DFT results

With DFT (LDA), we obtain for GeHfCSn (R3m, #160) a cell volume (hexagonal axes) of 463.8 Å³ and a number of atoms in the cell of 24.